First-principles data

| Formula | Space group | Theory | Remark | Result |
|---|---|---|---|---|
| SnGe3 | R3m, rhombohedral | r²SCAN | - | cell volume (hexagonal axes) 620.3 Å³; number of atoms in the cell 24 |
| Y2NiCu | Amm2, orthorhombic | r²SCAN | - | cell volume (Z = 2) 166.0 Å³ |
| Nb2Se5 | C2/c | vdW-DF3-opt1 | - | cell volume (28 atoms) 648.3 Å³; volume per atom 23.15 Å³ |
| nickel tungstate | P2/c, monoclinic | PET-OMat-S (machine-learned potential) | - | cell volume (Z = 2) 134.6 Å³ |
| TaSTe | F-43m, cubic | PET-OMAD-S (machine-learned potential) | - | cell volume 1126 Å³; number of atoms in the cell 48 |
| La3SbAs2 | Immm, orthorhombic | HSE | - | cell volume 375.5 Å³; number of formula units Z 2 |
| MgZnS2 | P3m1 | MACE-MPA-0 (machine-learned potential) | - | cell volume (4 atoms) 86.79 Å³ |
| Co2Si3 | P-3m1, trigonal | r²SCAN | - | cell volume (Z = 1) 57.80 Å³ |
| LaSi3 | Pmmn, orthorhombic | SOGGA | - | cell volume (Z = 2) 149.3 Å³ |
| La3Y5O12 | Pm, monoclinic | GGA-PBEsol | - | cell volume (20 atoms) 272.9 Å³ |
| FeNiAu2 | P4mm | r²SCAN | doubtful: it relaxed to a cell whose proportions differ from the given one's by over 8% | cell volume (Z = 1) 58.30 Å³ |
| Rb2ZnNiCl6 | P-3m1, trigonal | r²SCAN | - | cell volume 252.8 Å³; number of formula units Z 1 |